CrMnFe2 [P4mm] / r2SCAN / Fe–Fe nearest-neighbor distance 2.45 angstrom / dNN(Cr–Mn) 2.54 angstrom
YbAg2 [I4/mmm] / r2SCAN / Ag–Ag nearest-neighbor distance 2.96 angstrom / dNN(Yb–Ag) 3.07 angstrom
Fr2SnPoS2 [C2/m] / r2SCAN+rVV10 / dNN(Sn–S) 2.35 angstrom / dNN(Sn–Po) 2.78 angstrom / dNN(Fr–S) 3.47 angstrom
CaI4 [P-1] / r2SCAN+rVV10 / I–I nearest-neighbor distance 2.84 angstrom / dNN(Ca–I) 3.14 angstrom
Ba2Ag3Au4In [P-4m2] / r2SCAN / dNN(Ag–Au) 2.70 angstrom / dNN(Au–In) 2.79 angstrom / dNN(Ba–Au) 3.53 angstrom
Y2ScPt3Si4 [P-4m2] / r2SCAN / dNN(Pt–Si) 2.41 angstrom / dNN(Sc–Si) 2.64 angstrom / dNN(Y–Si) 3.12 angstrom
CuRhTeO6 [P-31c] / r2SCAN / dNN(Te–O) 1.95 angstrom / dNN(Rh–O) 1.99 angstrom / dNN(Cu–O) 2.10 angstrom
TaNi6Zn [P-6m2] / r2SCAN / Ni–Ni nearest-neighbor distance 2.46 angstrom / dNN(Ni–Zn) 2.53 angstrom / dNN(Ta–Ni) 2.55 angstrom
Th2N2Se [P-3m1] / r2SCAN / dNN(Th–N) 2.37 angstrom / dNN(Th–Se) 3.16 angstrom
Sc3MgCu4 [R-3m] / r2SCAN / dNN(Sc–Cu) 2.75 angstrom / dNN(Mg–Cu) 2.79 angstrom
La3BiMn8O20 [Pm] / r2SCAN+U / dNN(Mn–O) 1.87 angstrom / dNN(Bi–O) 2.35 angstrom / dNN(La–O) 2.39 angstrom
TiVCu [P4/nmm] / r2SCAN / Cu–Cu nearest-neighbor distance 2.54 angstrom / V–V nearest-neighbor distance 2.60 angstrom / dNN(Ti–Cu) 2.63 angstrom
TlCu2HfBr8 [P-1] / r2SCAN+rVV10 / dNN(Cu–Br) 2.35 angstrom / dNN(Hf–Br) 2.56 angstrom / dNN(Tl–Br) 3.23 angstrom
Tb2Cu(SO4)2(TeO3)2 [P-1] / r2SCAN+U / dNN(S–O) 1.46 angstrom / dNN(Te–O) 1.89 angstrom / dNN(Cu–O) 1.94 angstrom / dNN(Tb–O) 2.28 angstrom
Sr2CaP2 [Cmc21] / r2SCAN+rVV10 / dNN(Ca–P) 2.76 angstrom / dNN(Sr–P) 3.04 angstrom
C16H16CdN6O8 [P-1] / r2SCAN+rVV10 / dNN(C–H) 1.08 angstrom / dNN(O–N) 1.24 angstrom / dNN(C–O) 1.25 angstrom / dNN(C–N) 1.33 angstrom / C–C nearest-neighbor distance 1.38 angstrom / dNN(Cd–O) 2.30 angstrom
Sr2ZnCoO2Se2 [P3m1] / r2SCAN / dNN(Co–O) 1.85 angstrom / dNN(Zn–O) 1.88 angstrom / dNN(Sr–O) 2.42 angstrom / dNN(Co–Se) 2.46 angstrom / dNN(Zn–Se) 2.51 angstrom
Na4Sr2GeP4 [Cc] / r2SCAN+rVV10 / dNN(Ge–P) 2.34 angstrom / dNN(Na–P) 2.85 angstrom / dNN(Sr–P) 3.05 angstrom
CaScIn6 [P4/mmm] / r2SCAN / In–In nearest-neighbor distance 3.18 angstrom / dNN(Sc–In) 3.18 angstrom / dNN(Ca–In) 3.25 angstrom
HfTaGe [P4/nmm] / r2SCAN / Ta–Ta nearest-neighbor distance 2.71 angstrom / dNN(Ta–Ge) 2.75 angstrom / dNN(Hf–Ge) 2.78 angstrom
Zr3Ru4Al [R-3m] / r2SCAN / dNN(Zr–Ru) 2.67 angstrom / dNN(Ru–Al) 2.75 angstrom
C12H16AgClN4O6 [P-421c] / r2SCAN+rVV10 / dNN(C–H) 1.09 angstrom / dNN(C–N) 1.15 angstrom / dNN(C–O) 1.42 angstrom / dNN(O–Cl) 1.45 angstrom / dNN(Ag–N) 2.24 angstrom
NdTe2Se [Cmcm] / r2SCAN+rVV10 / dNN(Nd–Se) 2.99 angstrom / Te–Te nearest-neighbor distance 3.02 angstrom
MgPt7Sn2P2 [I4/mmm] / r2SCAN / dNN(Pt–P) 2.31 angstrom / dNN(Mg–Pt) 2.73 angstrom / dNN(Pt–Sn) 2.78 angstrom
Tb6IrI10 [P-1] / r2SCAN+rVV10 / dNN(Tb–Ir) 2.63 angstrom / dNN(Tb–I) 3.03 angstrom
Sc6Sb5As [C2/m] / r2SCAN / dNN(Sc–As) 2.79 angstrom / dNN(Sc–Sb) 2.91 angstrom
Ni3Co3Te8 [R-3m] / r2SCAN / dNN(Ni–Te) 2.45 angstrom / dNN(Co–Te) 2.54 angstrom
Y4Ni3Pt [Pmm2] / r2SCAN / Ni–Ni nearest-neighbor distance 2.50 angstrom / dNN(Ni–Pt) 2.65 angstrom / dNN(Y–Ni) 2.83 angstrom / dNN(Y–Pt) 2.92 angstrom
Ni6AlSi [P4/mmm] / r2SCAN / Ni–Ni nearest-neighbor distance 2.40 angstrom / dNN(Ni–Si) 2.40 angstrom / dNN(Ni–Al) 2.48 angstrom
Pt6SnGe [P4/mmm] / r2SCAN / dNN(Pt–Ge) 2.77 angstrom / Pt–Pt nearest-neighbor distance 2.77 angstrom / dNN(Pt–Sn) 2.82 angstrom
SrCo2As2 [I4/mmm] / r2SCAN / dNN(Co–As) 2.32 angstrom / dNN(Sr–As) 3.27 angstrom
CaVF6 [C2/m] / r2SCAN+U / dNN(V–F) 1.84 angstrom / dNN(Ca–F) 2.24 angstrom